Calculated properties

Compound, Symmetry, Functional, Result
HfPtS3Te, P3m1, rVV10, conventional cell volume (Z = 1) 140.6 Å³; volume per atom 23.44 Å³
Ti8SnGeN4O2, Imm2, r2SCAN, cell volume 372.7 Å³; number of formula units Z 2
silver aluminum disulfide, P3m1, PET-MAD-S 1.6 (machine-learned potential), volume of the conventional unit cell 73.57 Å³; number of formula units Z 1
Sr2CrO3Br, P4/nmm, r2SCAN+U+rVV10, volume of the conventional unit cell (14 atoms) 229.9 Å³